First-principles data

At the r2SCAN meta-GGA level, Th(UO2)6(SO4)8 [Fm-3] shows a ρ of 3.58 g/cm^3, an energy above the lowest-energy combination of other phases of 40 meV atom⁻¹ and an atomization energy per atom of 5.48 eV atom⁻¹.
At the r2SCAN+U level, FeBrF2 [Immm] shows a ρ of 3.80 g/cm^3 and an energy above the lowest-energy combination of other phases of 57 meV atom⁻¹.
At the r2SCAN meta-GGA level, MnNiCu [P4mm] shows a ρ of 8.09 g/cm^3, an energy above the lowest-energy combination of other phases of 63 meV atom⁻¹ and an atomization energy per atom of 4.06 eV atom⁻¹.
At the r2SCAN meta-GGA level, CaIn2P2 [P63/mmc] shows a ρ of 4.44 g/cm^3, an energy above the lowest-energy combination of other phases of -69 meV atom⁻¹ and an atomization energy per atom of 3.51 eV atom⁻¹.
According to r2SCAN+rVV10, PbZrCl2 [P-6m2] has a ρ of 5.82 g/cm^3, an atomization energy per atom of 4.31 eV atom⁻¹ and a N(EF) of 0.223 per eV per atom.
At the r2SCAN meta-GGA level, Co2Ni5Si [I4/mmm] shows a ρ of 8.65 g/cm^3, an atomization energy per atom of 4.86 eV atom⁻¹ and a N(EF) of 0.71 per eV per atom.
According to r2SCAN meta-GGA, ScTi2Rh4Sb [P4/mmm] has a ρ of 8.93 g/cm^3, an atomization energy per atom of 5.50 eV atom⁻¹ and a N(EF) of 0.586 per eV per atom.
According to r2SCAN+D4, P3BrCl14 [I4/m] has a ρ of 2.40 g/cm^3 and an energy above the lowest-energy combination of other phases of -8 meV atom⁻¹.
At the r2SCAN meta-GGA level, molybdenum phosphide [P-6m2] shows a ρ of 7.31 g/cm^3, an energy above the lowest-energy combination of other phases of -132 meV atom⁻¹, an atomization energy per atom of 5.22 eV atom⁻¹ and a N(EF) of 0.37 per eV per atom. When MoP (P-6m2) is measured, the density is 7.34 g/cm³.
According to DFT (PBEsol), MgZn6Ge4TeO18 [P3] has a ρ of 6.12 g/cm^3.
According to r2SCAN+rVV10, Ra2HgBi2 [Ibam] has a ρ of 8.44 g/cm^3, an energy above the lowest-energy combination of other phases of 26 meV atom⁻¹ and an atomization energy per atom of 2.66 eV atom⁻¹.
At the DFT (PBEsol) level, BaIn4 [I4/mmm] shows a ρ of 6.766 g/cm^3, a mean nearest-neighbor separation of 3.048 Å, a lattice constant a of 4.955 Å, a unit-cell edge length c of 11.93 Å and a d_avg (In site to first-shell neighbours) of 2.925 Å.
At the r2SCAN meta-GGA level, Zn2TlSb2 [I4/mmm] shows a ρ of 7.25 g/cm^3, an energy above the lowest-energy combination of other phases of 34 meV atom⁻¹, an atomization energy per atom of 2.07 eV atom⁻¹ and a N(EF) of 0.25 per eV per atom.
According to r2SCAN meta-GGA, RhSn4 [R-3m] has a ρ of 7.89 g/cm^3, an atomization energy per atom of 3.89 eV atom⁻¹ and a N(EF) of 0.36 per eV per atom.
According to r2SCAN meta-GGA, Os2TiGe [Fm-3m] has a ρ of 14.77 g/cm^3, an energy above the lowest-energy combination of other phases of 2 meV atom⁻¹ and an atomization energy per atom of 6.63 eV atom⁻¹.
At the rev-vdW-DF2 level, 3R-tungsten diselenide shows a ρ of 9.157 g/cm^3, a mean nearest-neighbor separation of 2.544 Å, a lattice constant a of 3.305 Å, a unit-cell edge length c of 19.66 Å and a mean distance between the selenium site and the 3 closest atoms of 2.544 Å. In experiments on WSe2 (P63/mmc), the density is 9.32 g/cm³.
According to r2SCAN meta-GGA, Li3AgO2 [Ibam] has a ρ of 4.26 g/cm^3, an energy above the lowest-energy combination of other phases of 86 meV atom⁻¹ and an atomization energy per atom of 3.68 eV atom⁻¹.
According to optB86b-vdW, TaWN [P4/nmm] has a ρ of 16.86 g/cm^3, an energy above the lowest-energy combination of other phases of 56 meV atom⁻¹ and a N(EF) of 0.24 per eV per atom.
According to r2SCAN+U, VMoO3 [R3c] has a ρ of 5.85 g/cm^3 and an energy above the lowest-energy combination of other phases of 15 meV atom⁻¹.
At the DFT (PBEsol) level, ordered CsI0.25Br0.75 [Im-3m] shows a ρ of 4.606 g/cm^3, a mean nearest-neighbor separation of 3.746 Å, a lattice constant a of 8.652 Å, a mean interatomic distance between bromine and its 8 nearest neighbouring atoms of 3.746 Å and a mean interatomic distance between iodine and its 8 nearest neighbouring atoms of 3.746 Å.
At the r2SCAN+rVV10 level, Sc2Ru2Rh4C [I4/mmm] shows a ρ of 9.59 g/cm^3, an energy above the lowest-energy combination of other phases of 54 meV atom⁻¹, an atomization energy per atom of 6.38 eV atom⁻¹ and a N(EF) of 0.61 per eV per atom.
At the r2SCAN meta-GGA level, UTi2TeO10 [C2/c] shows a ρ of 5.84 g/cm^3, an energy above the lowest-energy combination of other phases of -37 meV atom⁻¹ and an atomization energy per atom of 5.91 eV atom⁻¹.
At the r2SCAN+rVV10 level, silver iodide [P3121] shows a ρ of 6.38 g/cm^3 and an atomization energy per atom of 2.56 eV atom⁻¹. Experimentally, AgI (phase not stated) has a cohesive energy of 108.3 kcal/mol, or 2.348 eV per atom. Experimentally, AgI (α (hexagonal), P63mc) has a density of 5.683 g/cm³ (303 K).
At the r2SCAN meta-GGA level, Hg2Pb [Cmmm] shows a ρ of 12.57 g/cm^3, an atomization energy per atom of 1.20 eV atom⁻¹ and a N(EF) of 0.443 per eV per atom.